First-principles data

Compound  Space group  Case  Method  Remark  Result
tetragonal PaBO4  #88  -  r2SCAN  -  mass density 8.48 g/cm^3; energy above the convex hull of competing phases 149 meV per atom; cohesive energy 7.14 eV/atom
AgInHfS4  Imma  -  HSE06 + SOC  -  intrinsic Seebeck coefficient along the a axis at 900 K -52 uV/K; Seebeck coefficient Sb of the undoped material at 900 K -542 uV/K; undoped c-axis Seebeck coefficient at 900 K -575 uV/K
Ba2CoPtN  P4/mmm  -  WC  not the ground state; doubtful  density of states N(E) averaged over approximately EF ± 0.2 eV 0.459 states/eV per atom
cubic Ba2SnRuO6  #225  -  HSE06  -  theoretical bandgap energy 1.09 eV
orthorhombic Mg6Pt5Au  #65  -  r2SCAN  -  C_abs/V of a small sphere in water (400–700 nm) 19 μm²/μm³; C_abs/V of a small sphere in water (700–1350 nm) 4.5 μm²/μm³
orthorhombic NaCuHfTe2S  #63  -  r2SCAN  -  N(EF) including spin-orbit coupling 0.009 per eV per atom
gamma′-gallium monoselenide  -  -  r²SCAN+rVV10 and r²SCAN  -  mean LO phonon frequency ωLO 31 meV
monoclinic LuY3O6  #5  Y self-interstitial, in the growth regime where the defect forms most readily  r²SCAN with HSE06 band edges  further charges may be stable  formation energy (charge +3, Fermi level at VBM) -8.18 eV; formation energy (charge +2, Fermi level at VBM) -4.27 eV; formation energy (charge +1, Fermi level at VBM) 0.25 eV; formation energy (charge 0, Fermi level at VBM) 4.68 eV; formation energy (charge -1, Fermi level at VBM) 9.74 eV; formation energy (charge -2, Fermi level at VBM) 14.87 eV
Hf4RuRh3  I4/mmm  -  r2SCAN  -  magnitude of CQ(Ru) 0.983 MHz; max. NQR freq. (Ru) 0.295 MHz
rhombohedral SnSi4Te4Se  #160  -  HSE06  -  theoretical bandgap energy 0.28 eV
tetragonal Ce4FeBi2  #139  -  r²SCAN+rVV10  -  N(EF) 0.82 per eV per atom
orthorhombic Cs2AuBrF8  #71  -  r2SCAN  -  energy spacing of the two uppermost valence bands 0.45 eV
FePa2S6  P21/c  -  r2SCAN  -  band center ε_3p − E_VBM of occupied S states -3.13 eV
orthorhombic Hf3O3N2  #63  T = 300 K  r2SCAN  -  intragrain lattice thermal conductivity along a for a grain size of 100 nm 8.8 W/(m K); single-grain lattice thermal conductivity κl (b axis, 100 nm grain) 5.3 W/(m K); κL ∥ c (within one 100 nm grain) 9.2 W/(m K)
SrCu4Sb2  R-3m  -  r2SCAN  -  unscreened Drude ħω_p 3.55 eV; minimum unscreened plasma energy over polarizations 3.12 eV; energy of the lowest plasmon mode 13.22 eV; absorptance averaged over the solar spectrum in the opaque limit 55 %; visible transmittance T_vis at a film thickness of 10 nm 25 %; width of the energy range where the principal components of Re ε differ in sign 0.00 eV
orthorhombic CoGa2Al  #63  -  r2SCAN  -  EFG Vzz (Co) 5.88 ×10²¹ V/m²; (Vxx − Vyy)/Vzz at the Co site 0.03; magnitude of CQ(Co) 59.7 MHz; max. NQR freq. (Co) 12.8 MHz; EFG Vzz (Ga) -4.86 ×10²¹ V/m²; (Vxx − Vyy)/Vzz at the Ga site 0.39
La2MgAlO6  R-3  -  r2SCAN  -  Al–O nearest-neighbor distance 1.89 Å; Mg–O nearest-neighbor distance 2.03 Å; La–O nearest-neighbor distance 2.43 Å
monoclinic V3SbO9  #9  -  r2SCAN  -  stiffness coefficient c11 34.7 GPa; stiffness coefficient c12 6.4 GPa; stiffness coefficient c13 1.7 GPa; stiffness coefficient c22 51.0 GPa; stiffness coefficient c23 3.7 GPa; stiffness coefficient c33 11.2 GPa
rhombohedral Na2PbMgF6  #146  -  r2SCAN  -  hole effective mass mh* in the (001) plane 18 m_0; hole effective mass along the c axis 3.2 m_0
La4Bi3  I-43d  -  hybrid HSE06, at 300 K with vibrations  -  quasi-harmonic atomic volume at 300 K (HSE06) 34.85 Å^3/atom
orthorhombic Y3Co4Ge4  #71  -  r2SCAN  -  germanium 4p occupation number per atom 3.1; centroid of the occupied Ge 4p PDOS (EF = 0) -3.21 eV
rhombohedral CrPHS  #160  -  r²SCAN+rVV10  -  density-of-states mass of conduction electrons 4.6 m_0; CB effective density of states at 300 K 2.5e+20 cm⁻³; E_CB2 − E_CB1 0.75 eV; mh* 1.4 m_0; m*_DOS,h 3.6 m_0; effective density of states in the valence band at 300 K 1.7e+20 cm⁻³
monoclinic Zr2VN2  #12  (100) surface, 9.0 Å slab  MS-PBEl  -  theoretical bandgap energy 0.00 eV
trigonal WMo2Se4Te2  #156  -  SevenNet-0+D3(BJ) (machine-learned potential)  -  mean atomic volume 21.8 Å^3/atom